crystal & symmetry & case & method & remark & result \\
\hline
CdCl2-type CoCl2 & R-3m & - & r2SCAN+U+rVV10 & - & single-axis rms displacement u_rms (Co, 298 K) 0.116 angstrom; single-axis rms displacement u_rms (Cl, 298 K) 0.114 angstrom \\
monoclinic Cs3AcNp2Te6 & C2/m & - & r2SCAN+rVV10 & - & on-site magnetic moment m_Np 3.87 Bohr magnetons \\
monoclinic K2Bi2SnS6 & C2/m & - & r2SCAN+rVV10 & - & hull distance 14 meV per atom; cohesive energy 3.44 eV atom⁻¹; density 4.39 g/cm3; E_form (SOC) -0.755 eV atom⁻¹ \\
La2Ni9Al & Cmmm & - & r2SCAN & - & magnon bandwidth 219 meV \\
monoclinic LaAc5P6 & C2/m & - & r2SCAN+rVV10 & - & hull distance 6 meV per atom; cohesive energy 5.48 eV atom⁻¹; density 6.62 g/cm3; E_form (SOC) -1.751 eV atom⁻¹ \\
monoclinic AgCuIn2Te2Se2 & C2 & absolute temperature 300 K & r2SCAN+rVV10 & - & 50% quantile of the κL-weighted phonon frequency distribution for a 100 nm grain size 31 cm⁻¹; 90% quantile of the κL-weighted phonon frequency distribution for a 100 nm grain size 84 cm⁻¹ \\
tetragonal GdRu2Ge2 & I4/mmm & - & r2SCAN & - & optical absorption per unit volume of a small spherical particle in water between 400 and 700 nm 16 μm²/μm³; optical absorption per unit volume of a small spherical particle in water between 700 and 1350 nm 7.6 μm²/μm³ \\
AgAl3 & Pmmn & - & r2SCAN & - & C44 52.4 GPa; C55 59.9 GPa; C66 46.0 GPa \\
tetragonal Y5Zn2Te & I4/mcm & - & r2SCAN & metallic, and in good metals electrons carry most of the heat & Pugh's ductility index (B/G) 1.69; longitudinal acoustic velocity 4.26 km s⁻¹; shear-wave speed cs 2.45 km s⁻¹; Debye-averaged speed of sound 2.72 km s⁻¹; Debye temperature (ΘD) 272 K; minimum lattice thermal conductivity κ_min 0.57 W m-1 K-1 \\
Sc2(CN2)3 & R-3c & interstitial N & r2SCAN with HSE06 band edges & - & zero-phonon line (ZPL) for hole capture at q = -3 2.64 eV; relaxation energy for hole capture in charge state -3 0.56 eV; mean energy of the phonons coupled to hole capture by a centre of charge -3 77 meV; lower-bound estimate of the Huang–Rhys parameter S for hole trapping in charge state -3 7.4; crossing-point barrier for nonradiative multiphonon hole capture by the center in charge state -3 1.90 eV; vertical emission energy for radiative hole capture by the -3 state 2.07 eV \\
BaLa2BeO5 & P21/c & - & HSE06 & - & calculated direct gap Eg^dir 5.41 eV \\
CaMgAgGe2 & I-4m2 & - & r2SCAN & - & Vzz at the Ca nucleus 0.62 ×10²¹ V/m²; EFG asymmetry parameter η at the Ca site 0.00; magnitude of CQ(Ca) 0.608 MHz; highest-frequency Ca NQR line 0.130 MHz; Vzz at the Mg nucleus -0.84 ×10²¹ V/m²; EFG asymmetry parameter η at the Mg site 0.00 \\